Calculated properties

Compound, Symmetry, Functional, Result
AlN, F-43m, MEAM (force field), unit cell volume (8 atoms) 83.17 Å³
Mg15ZnW8O40, Cm, r²SCANh, unit-cell volume 1523 Å³; number of formula units Z 2; volume per atom 11.90 Å³
AgAuInSn, I-4m2, PBEsol, cell volume V 162.7 Å³; number of atoms in the cell 8
tetragonal trirutile CrO6Ta2, -, r²SCAN, unit-cell volume (18 atoms) 201.1 Å³; volume per atom 11.17 Å³
ordered K1.5Na0.5Zn6O7, Pm, r²SCAN+rVV10, conventional cell volume 381.0 Å³; number of atoms in the cell 30
Ni3Si, Pm-3m, r²SCAN+rVV10, cell volume V (Z = 1) 41.28 Å³; volume per atom 10.32 Å³
Ca3S2Se, P-6m2, PBEsol, cell volume V (Z = 1) 141.4 Å³; volume per atom 23.57 Å³
AlInP2, R-3m, MACE-MPA-0 (machine-learned potential), unit cell volume (hexagonal axes) 222.6 Å³; number of formula units Z 3
BiCs2Hg2Sb, Pmm2, r²SCAN+rVV10, unit cell volume 244.0 Å³; number of atoms in the cell 6
Mn3CrO8, P1, r²SCAN, unit cell volume 120.0 Å³; number of atoms in the cell 12
CoFe2Ti3, P-3m1, r²SCAN, unit cell volume (Z = 2) 157.8 Å³; volume per atom 13.15 Å³
Au2Ga2Y, I4/mmm, PBEsol, conventional cell volume (Z = 2) 193.3 Å³
BrCl3Cs3Cu2I, I-4m2, PET-MAD-S 1.6 (machine-learned potential), volume of the conventional unit cell (20 atoms) 693.0 Å³
Al8Ca3Y, P3m1, PET-OMat-S (machine-learned potential), volume of the conventional unit cell (Z = 1) 254.5 Å³
Cu4Ni2Pd, P-1, MACE-MPA-0 (machine-learned potential), conventional cell volume 85.54 Å³; number of atoms in the cell 7; volume per atom 12.22 Å³
CaCoSn, P4/nmm, MACE-MPA-0 (machine-learned potential), volume of the conventional unit cell (6 atoms) 134.6 Å³
ReSeTe, P-6m2, PBE+D3(BJ), volume of the unit cell (6 atoms) 129.6 Å³
IrSn, P6/mmm, r²SCAN, unit cell volume (Z = 3) 118.8 Å³
CsK2O8P2Sc, P-3m1, r²SCAN, unit-cell volume (Z = 1) 206.5 Å³
Sr2TlTaO6, Fm-3m, PET-MAD-S 1.6 (machine-learned potential), unit cell volume (Z = 4) 575.9 Å³
BaCdCu4O6, Pmm2, r²SCAN, volume of the unit cell 161.1 Å³; number of atoms in the cell 12
AgNb6Ta, Pm-3, HSE06, unit cell volume 144.0 Å³; number of atoms in the cell 8; volume per atom 18.00 Å³
DyIn2Ni, Cmcm, SevenNet-l3i5 (machine-learned potential), volume of the unit cell 335.4 Å³; number of atoms in the cell 16
AlSiSe, R-3m, rev-vdW-DF2, "unit-cell volume (hexagonal axes, 18 atoms) 426.3 Å³"
Ga2MnSe4, I-42m, PBEsol, cell volume V 334.2 Å³; number of formula units Z 2
L21 AlCo2Mn, -, PET-OMat-S (machine-learned potential), conventional cell volume (16 atoms) 183.7 Å³
O2STeZr2, Imma, r²SCAN+D3(BJ), unit-cell volume (Z = 4) 440.5 Å³
Mo9Nb2W, Immm, r²SCAN, unit cell volume 384.0 Å³; number of formula units Z 2
Ag2AlCu2, R3m, PET-MAD-S 1.6 (machine-learned potential), volume of the conventional unit cell (hexagonal axes) 220.9 Å³; number of formula units Z 3
Ge7Se12Cl4, P-4, r²SCAN+rVV10, unit-cell volume (Z = 1) 629.7 Å³
ordered Mg0.2Zn0.8O, R3m, PBE+D3(BJ), unit cell volume (hexagonal axes) 364.6 Å³; number of atoms in the cell 30
ordered In0.2Ga0.6Al0.2P, Cm, HSE06, unit cell volume (20 atoms) 428.0 Å³